According to r2SCAN meta-GGA, TiNdGe in P4/nmm, #129 has a shear elastic modulus of 49 GPa and an elastic modulus (E) of 122 GPa.
According to r2SCAN meta-GGA, ZnBa2Si2O7 in C2/c, #15 has a shear elastic modulus of 36 GPa and an elastic modulus (E) of 95 GPa.
At the r2SCAN meta-GGA level, ordered Zr0.5Ti0.5Rh3 in P63/mmc, #194 shows a shear elastic modulus of 110 GPa, an elastic modulus (E) of 286 GPa, a Poisson's ratio (μ) of 0.30, a density of 10.8 g/cc, a bulk modulus of elasticity of 238 GPa and a universal anisotropy index A^U of 0.22.
According to r2SCAN meta-GGA, Ba4Ni3C5 in C2/m has a shear elastic modulus of 17.9 GPa, an elastic modulus (E) of 48.7 GPa, a Poisson's ratio (μ) of 0.36, a density of 5.42 g/cc, a bulk modulus of elasticity of 58.6 GPa and a universal anisotropy index A^U of 4.3.
At the r2SCAN+rVV10 level, Au5Sr in P6/mmm, #191 shows a shear elastic modulus of 31 GPa and an elastic modulus (E) of 85 GPa.
At the r2SCAN meta-GGA level, Al2MnGe in Cmcm, #63 shows a shear elastic modulus of 73.2 GPa, an elastic modulus (E) of 177 GPa, a Poisson's ratio (μ) of 0.21, a density of 5.06 g/cc, a bulk modulus of elasticity of 99.8 GPa and a universal anisotropy index A^U of 0.56.
According to r2SCAN meta-GGA, Bi4ZnO9 in P2/c has a shear elastic modulus of 37.9 GPa, an elastic modulus (E) of 99.3 GPa, a Poisson's ratio (μ) of 0.31, a density of 8.61 g/cc, a bulk modulus of elasticity of 83.7 GPa and a universal anisotropy index A^U of 0.21.
At the r2SCAN meta-GGA level, Mn2Te3 in P21/m, #11 shows a shear elastic modulus of 15.1 GPa, an elastic modulus (E) of 39.7 GPa, a Poisson's ratio (μ) of 0.32, a density of 6.12 g/cc, a bulk modulus of elasticity of 36.4 GPa and a universal anisotropy index A^U of 0.22.
At the r2SCAN+rVV10 level, ErTeI in Pmmn, #59 shows a shear elastic modulus of 16 GPa and an elastic modulus (E) of 38 GPa.
According to r2SCAN+rVV10, InPtMg in Pnma, #62 has a shear elastic modulus of 25 GPa and an elastic modulus (E) of 69 GPa.
According to r2SCAN meta-GGA, CaIrGe3 in I4mm has a shear elastic modulus of 38.0 GPa, an elastic modulus (E) of 101 GPa, a Poisson's ratio (μ) of 0.33, a density of 7.67 g/cc, a bulk modulus of elasticity of 98.3 GPa and a universal anisotropy index A^U of 0.11.
At the r2SCAN meta-GGA level, VMoRhIr in Pmmm shows a shear elastic modulus of 141 GPa, an elastic modulus (E) of 364 GPa, a Poisson's ratio (μ) of 0.29, a density of 13 g/cc, a bulk modulus of elasticity of 292 GPa and a universal anisotropy index A^U of 0.97.
According to r2SCAN meta-GGA, Fe3VNb2 in R-3m, #166 has a shear elastic modulus of 82.8 GPa, an elastic modulus (E) of 217 GPa, a Poisson's ratio (μ) of 0.31, a density of 8.07 g/cc, a bulk modulus of elasticity of 189 GPa and a universal anisotropy index A^U of 0.36.
At the r2SCAN meta-GGA level, V2Mg2BaO8 in I41/acd, #142 shows a shear elastic modulus of 53.7 GPa, an elastic modulus (E) of 135 GPa, a Poisson's ratio (μ) of 0.26, a density of 4.24 g/cc, a bulk modulus of elasticity of 92.6 GPa and a universal anisotropy index A^U of 0.13.
At the r2SCAN meta-GGA level, InTa3 in P4/mmm, #123 shows a shear elastic modulus of 81.8 GPa, an elastic modulus (E) of 212 GPa, a Poisson's ratio (μ) of 0.29, a density of 14.6 g/cc, a bulk modulus of elasticity of 169 GPa and a universal anisotropy index A^U of 0.44.
According to r2SCAN meta-GGA, PdIrGe in Pnma, #62 has a shear elastic modulus of 47 GPa and an elastic modulus (E) of 129 GPa.